Computed values

CsZnPO4 in Pna2_1
functional: r²SCAN
n_a: 1.605
n (E ∥ b): 1.609
refractive index n_c (E ∥ c): 1.619

ordered W0.75Mo0.25Se2 in P-6m2
functional: r²SCAN
ordinary index of refraction n_o (E ⊥ c): 3.848
refractive index n_c (E ∥ c): 2.536

Ta3SBr7 in Cm
functional: r2SCAN and r2SCAN+rVV10
refractive index for light polarized along z: 2.112
n_a: 2.586
n (E ∥ b): 2.596

Lu4Zr3O12 in P1
functional: r²SCAN
RI for light linearly polarised in the direction θ = 42° (from z), φ = 69° (from x): 2.052
RI for light linearly polarised in the direction θ = 81° (from z), φ = 169° (from x): 2.092
RI for light linearly polarised in the direction θ = 49° (from z), φ = −93° (from x): 2.100

kesterite Ag2ZnGeS4 in I-4
functional: r²SCAN
ordinary index of refraction n_o (E ⊥ c): 2.564
refractive index n_c (E ∥ c): 2.511

δ-Mg(BH4)2
functional: r²SCAN
ordinary index of refraction n_o (E ⊥ c): 1.623
refractive index n_c (E ∥ c): 1.609

AgGaSiSe4 in I-4
functional: r2SCAN and r2SCAN+rVV10
ordinary index of refraction n_o (E ⊥ c): 2.640
refractive index n_c (E ∥ c): 2.632

Ca2MgAsP in Cmc2_1
functional: r²SCAN
n_a: 2.729
n (E ∥ b): 2.716
refractive index n_c (E ∥ c): 2.725

BaYMgNbO6 in P1
functional: r²SCAN
RI for light linearly polarised in the direction θ = 35° (from z), φ = 96° (from x): 2.050
RI for light linearly polarised in the direction θ = 57° (from z), φ = −104° (from x): 2.077
RI for light linearly polarised in the direction θ = 81° (from z), φ = −8° (from x): 2.103